Simulation summary

Sc5In4Ga (P4/mmm)
functional: SevenNet-0 (machine-learned potential)
cell volume: 220.0 Å³
number of formula units Z: 1

trigonal CrW3C2N2 (P3m1)
functional: DFT (PBEsol)
unit cell volume (Z = 1): 77.05 Å³
volume per atom: 9.631 Å³

tetragonal CdCo2P2 (I4/mmm)
functional: DFT (PBEsol)
unit-cell volume (Z = 2): 130.0 Å³

orthorhombic lithium orthogermanate (Li4GeO4) (Cmcm)
functional: DFT (PBE)
unit cell volume: 355.3 Å³
number of atoms in the cell: 36
volume per atom: 9.870 Å³

monoclinic HfZr3Ga4 (Cm)
functional: PET-OMAD-S (machine-learned potential)
cell volume (16 atoms): 297.6 Å³

SrCa2Te3 (C2/c)
functional: hybrid DFT (HSE06)
unit-cell volume: 820.5 Å³
number of formula units Z: 4

GdSc3In2N6 (P3m1)
functional: hybrid DFT (HSE06)
conventional cell volume: 148.3 Å³
number of atoms in the cell: 12
volume per atom: 12.36 Å³

hexagonal Cr6CoNi (P-6m2)
functional: PET-OMat-S (machine-learned potential)
cell volume V: 91.71 Å³
number of atoms in the cell: 8
volume per atom: 11.46 Å³